Simulation summary

compound  space group  system  theory  remark  lattice thermal conductivity along the b axis at 300 K (BTE, r2SCAN+U) with the atomic mass of one element modified [W/(m·K)]  κph ∥ c (300 K, phonon BTE, r2SCAN+U, mass of one atomic species changed) [W/(m·K)]
Cu6GdO8Cl  Fm-3m  temperature: 300, mass of: Cl, mass: 1.0  Boltzmann equation in r2SCAN+U, with Cl's mass set to 1  without scattering by electrons or spins; metallic, and in good metals electrons carry most of the heat; the lattice part leaves out scattering by electrons, so may be too high  11.22  11.22